Task: estimate the r²SCAN result for monoclinic Pt<sub>2</sub>Ti<sub>2</sub>GeSi (#6).
Answer: mean Bader charge (Ti) 1.59 e, mean Bader charge (Pt) -1.79 e, mean Bader charge (Ge) 0.02 e and mean Bader charge (Si) 0.38 e

Q: What does r²SCAN+rVV10 give for C6H9NO5S (P21)?
A: The mean Bader charge (C) is 0.13 e, the mean Bader charge (H) is 0.36 e, the mean Bader charge (O) is -1.36 e, the mean Bader charge (N) is -1.19 e and the mean Bader charge (S) is 4.03 e.

Task: estimate the r²SCAN+rVV10 result for monoclinic YLiRbCl<sub>5</sub> (#15).
Answer: mean Bader charge (Rb) 0.88 e, mean Bader charge (Li) 0.91 e, mean Bader charge (Y) 2.19 e and mean Bader charge (Cl) -0.80 e

Q: What does r²SCAN give for tetragonal Sn<sub>3</sub>Pd<sub>12</sub>Ta (#123)?
A: The mean Bader charge (Ta) is 1.65 e, the mean Bader charge (Pd) is -0.34 e and the mean Bader charge (Sn) is 0.83 e.

Task: estimate the r²SCAN result for tetragonal Hf<sub>2</sub>ScP<sub>2</sub> (#127).
Answer: mean Bader charge (Sc) 1.33 e, mean Bader charge (Hf) 1.21 e and mean Bader charge (P) -1.88 e

Q: What does r²SCAN+rVV10 give for monoclinic ZrTl<sub>2</sub>Se<sub>3</sub> (#11)?
A: The mean Bader charge (Tl) is 0.56 e, the mean Bader charge (Zr) is 2.02 e and the mean Bader charge (Se) is -1.05 e.

Q: What does r²SCAN give for monoclinic Ga<sub>7</sub>InN<sub>8</sub> (#8)?
A: The mean Bader charge (In) is 1.57 e, the mean Bader charge (Ga) is 1.65 e and the mean Bader charge (N) is -1.64 e.

Task: estimate the r²SCAN result for La2Ni3PdSn4 (P-4m2).
Answer: mean Bader charge (La) 1.54 e, mean Bader charge (Ni) -0.60 e, mean Bader charge (Pd) -0.86 e and mean Bader charge (Sn) -0.11 e

Q: What does r²SCAN give for tetragonal Au<sub>2</sub>PtNi (#99)?
A: The mean Bader charge (Ni) is 0.46 e, the mean Bader charge (Pt) is -0.27 e and the mean Bader charge (Au) is -0.10 e.

Task: estimate the r²SCAN+rVV10 result for tetragonal UTl<sub>4</sub>Te<sub>5</sub> (#87).
Answer: mean Bader charge (Tl) 0.44 e, mean Bader charge (U) 1.75 e and mean Bader charge (Te) -0.70 e

Q: What does r²SCAN give for cubic LiEu<sub>2</sub>CN<sub>2</sub>I<sub>3</sub> (#227)?
A: The mean Bader charge (Li) is 0.90 e, the mean Bader charge (Eu) is 1.56 e, the mean Bader charge (C) is 1.73 e, the mean Bader charge (N) is -1.65 e and the mean Bader charge (I) is -0.81 e.

Q: What does r²SCAN give for rhombohedral Sc<sub>3</sub>MnCa<sub>3</sub>Se<sub>8</sub> (#166)?
A: The mean Bader charge (Ca) is 1.47 e, the mean Bader charge (Mn) is 1.17 e, the mean Bader charge (Sc) is 1.77 e and the mean Bader charge (Se) is -1.36 e.

Q: What does r²SCAN+U give for triclinic Np<sub>3</sub>CoTl<sub>2</sub>O<sub>12</sub> (#2)?
A: The mean Bader charge (Tl) is 0.84 e, the mean Bader charge (Co) is 1.79 e, the mean Bader charge (Np) is 2.90 e and the mean Bader charge (O) is -1.02 e.

Q: What does r²SCAN give for orthorhombic CuNa<sub>5</sub>F<sub>8</sub> (#65)?
A: The mean Bader charge (Na) is 0.90 e, the mean Bader charge (Cu) is 1.72 e and the mean Bader charge (F) is -0.78 e.

Task: estimate the r²SCAN result for tetragonal Fe<sub>2</sub>YSi<sub>2</sub> (#139).
Answer: mean Bader charge (Y) 1.68 e, mean Bader charge (Fe) 0.04 e and mean Bader charge (Si) -0.88 e

Task: estimate the r²SCAN+rVV10 result for orthorhombic SnZnBa<sub>2</sub>Te<sub>5</sub> (#36).
Answer: mean Bader charge (Ba) 1.40 e, mean Bader charge (Zn) 0.52 e, mean Bader charge (Sn) 0.76 e and mean Bader charge (Te) -0.81 e